Computed values

We ran r²SCAN on HfV₂ (space group I4/mmm) and found that its Hf 5d PDOS at E_F (states/eV/Hf atom) is 0.62 and its V 3d PDOS at E_F (states/eV/V atom) is 0.81. When BaPtSi₃ (space group I4mm) is calculated with PBEsol (remark: without LO-TO splitting), the highest Γ-point phonon frequency is 352 cm^-1. When a neutral tellurium vacancy (site 1 of 2) in a sheet of copper aluminum telluride (CuAlTe₂) (relative to the pure elements, supercell of 36 atoms) is calculated with r²SCAN, the formation energy E_f is 1.61 eV. We ran r²SCAN on CaRh₂Zn₃ (space group P6/mmm) and found that its bulk resistivity times mean free path along the axis where the product is largest is 37.5 ×10⁻¹⁶ Ω m².